Computed values

Calculations on Zr3Te4Se2 [C2/m] with r2SCAN+D4 yield a unit cell volume of 541.8 Å³ and a number of atoms in the cell of 18.
Calculations on vacancy-ordered double perovskite OsK2Br6 with r2SCAN yield a cell volume of 1109 Å³ and a number of formula units Z of 4.
Calculations on Al3CuY2 [P3m1] with LDA yield a volume of the unit cell (Z = 1) of 116.8 Å³ and a volume per atom of 19.47 Å³.
With r2SCAN+rVV10, we obtain for YCa2N2 [R-3m] a unit cell volume (hexagonal axes) of 296.6 Å³, a number of atoms in the cell of 15 and a volume per atom of 19.77 Å³.
With MACE-MPA-0 (machine-learned potential), we obtain for Au4Ca4Si3Ge [R3] a unit cell volume (hexagonal axes) of 841.0 Å³ and a number of formula units Z of 3.
Calculations on VAg2CdS4 [I-4] with r2SCAN yield a cell volume V of 364.6 Å³ and a number of formula units Z of 2.
With HSE06+D3, we obtain for CClN [Pmmn] a unit cell volume of 129.1 Å³ and a number of formula units Z of 2.
With r2SCAN, we obtain for TiPbO3 [Amm2] a unit cell volume of 125.7 Å³ and a number of formula units Z of 2.
With PET-MAD-S 1.6 (machine-learned potential), we obtain for Ga2SbTe4 [I4/m] a unit-cell volume (14 atoms) of 467.2 Å³.
Calculations on Sn2Mn4Mg4SiGe [Imm2] with HSE06 yield a volume of the unit cell of 487.9 Å³ and a number of formula units Z of 2.
With BLYP, we obtain for Tl2Te [C2/c] (remark: it relaxed far from the starting structure) a conventional cell volume (Z = 44) of 5821 Å³.
Calculations on Zr3Ba2O8 [C2/m] with OFR2 yield a cell volume V of 424.8 Å³ and a number of atoms in the cell of 26.
Calculations on cubic Laves phase LaRh2 with PBEsol yield a conventional cell volume of 435.3 Å³ and a number of formula units Z of 8.
Calculations on BaPdGe3 [I4mm] with r2SCAN yield a volume of the conventional unit cell of 218.1 Å³, a number of formula units Z of 2 and a volume per atom of 21.81 Å³.
Calculations on Mn9SiGe2 [P-3m1] with PET-OMat-S (machine-learned potential) yield a conventional cell volume (12 atoms) of 144.9 Å³.
With r2SCAN, we obtain for AgNaSe [P4/nmm] a cell volume of 130.1 Å³ and a number of formula units Z of 2.
Calculations on CuCaNa2F6 [P21/c] with r2SCAN+U yield a conventional cell volume of 257.4 Å³ and a number of atoms in the cell of 20.
With PBEsol, we obtain for HfNbN [P4/nmm] a volume of the unit cell (Z = 2) of 82.74 Å³.
Calculations on CsAgF4 [I4/mcm] with r2SCAN yield a cell volume V of 496.6 Å³ and a number of formula units Z of 4.
With r2SCAN, we obtain for In2SeI4 [I4/mmm] a unit cell volume of 581.0 Å³, a number of formula units Z of 2 and a volume per atom of 41.50 Å³.
Calculations on W2TaSe4Te2 [P3m1] with r2SCAN+rVV10 yield a unit cell volume (Z = 1) of 208.9 Å³.
With r2SCAN, we obtain for AlTi2B2 [P-6m2] a conventional cell volume (Z = 1) of 60.00 Å³.
With r2SCAN, we obtain for NpLi2O3 [Cmmm] a unit cell volume of 150.2 Å³ and a number of formula units Z of 2.
With rVV10, we obtain for TaSiTe [P4/nmm] a conventional cell volume of 130.2 Å³ and a number of formula units Z of 2.